Calculated properties

* Mg5PtAg4 (space group P4/mmm): DFT-r2SCAN interband contribution to ε2 at 0.5 eV 64, interband contribution to ε2 at 0.75 eV 28, interband contribution to ε2 at 1 eV 22, interband contribution to ε2 at 1.25 eV 13, interband contribution to ε2 at 1.5 eV 9.7, interband contribution to ε2 at 2 eV 11
* MgW4Ir5 (space group P4/mmm, no. 123): DFT-r2SCAN W–Ir nearest-neighbor distance 2.67 Å, Mg–Ir nearest-neighbor distance 2.76 Å
* La2Rh2Cu (space group Immm, no. 71): DFT-r2SCAN average imaginary part of the interband relative permittivity (800–2500 nm) 28
* Y3Pd2Ge4 (space group C2/m, no. 12): DFT-r2SCAN elastic shear modulus 51.5 GPa, Young modulus 132 GPa, Poisson's ratio (μ) 0.29, density 7.08 g/cm³, bulk modulus 102 GPa, elastic anisotropy (universal index) 0.79
* ordered In0.4Al0.6As0.8Sb0.2 (space group Imm2, no. 44), on the lattice of Ga2Al3As4Sb: DFT-PBEsol θD from elastic constants 280.7 K
* Cu2ZnSiS2Se2 (space group C2, no. 5): MACE-MPA-0 (machine-learned potential) E_f -0.48 eV per atom
* Sc5Si2Sb (space group I4/mcm), 121Sb Mössbauer spectrum: DFT-r2SCAN Sb isomer shift relative to InSb 1.98 mm/s, nuclear quadrupole coupling constant of antimony -2.37 mm/s, electric field gradient Vzz at Sb 5.41 ×10²¹ V/m², ηQ(Sb) 0.00
* Mo6IrGe (space group Pm-3, no. 200): DFT-r2SCAN magnetic moment 0.00 μB per atom
* CuAu-ordered InGaSb2 (space group P-4m2): r2SCAN+rVV10 E_above_hull 17 meV per atom, cohesive energy 3.00 eV per atom, density 5.64 g/cm³, ΔEf with SOC -0.188 eV per atom
* P-421c Pd4S(100) on P2/c GdTaO4(001): r2SCAN+rVV10 with HSE06 band edges (remark: this method failed a lab check: a barrier's change between two metals on one substrate; 4f levels left out) Schottky barrier to the conduction band 1.88 eV, Schottky barrier to the valence band 3.73 eV
* Na2PuBr6 (space group Pnnm): r2SCAN+rVV10 E_above_hull 0.0 meV per atom, cohesive energy 3.33 eV per atom, density 4.44 g/cm³, ΔEf with SOC -1.689 eV per atom
* PbSb2S4 (space group Pnma, no. 62): DFT-r2SCAN density 5.51 g/cm³, E_hull (compound itself excluded from the hull) 59 meV per atom, cohesive energy 3.16 eV per atom [lab value: PbSb2S4 (zinckenite, P63): density = 5.21 g/cm³ (natural mineral, specific gravity)]